Computed values

Within r2SCAN meta-GGA, TiPd5In4 [P4/mmm] is found to have a 450 nm reflectance of 44 %, a 550 nm reflectance of 55 %, a 633 nm reflectance of 56 % and a 650 nm reflectance of 58 %.
ZrRh2Cu [P4/mmm] was studied in r2SCAN meta-GGA, where its bare Drude plasma energy equals 4.41 eV, its minimum unscreened ħω_p over polarizations equals 3.84 eV, its ħω of the lowest plasmon equals 9.70 eV, its solar absorptance of an opaque sample equals 44 %, its VLT (10 nm film) equals 11 % and its spectral width of the indefinite-permittivity range equals 0.00 eV.